Ga2TeSe in P-6m2, P-6m2 order with 0% unlike pairs by MACE-MPA-0+D3(BJ) (machine-learned potential) → relative energy vs. the P$\bar{6}$m2 ordering with 33% heteroatomic pairs 12.04 meV/atom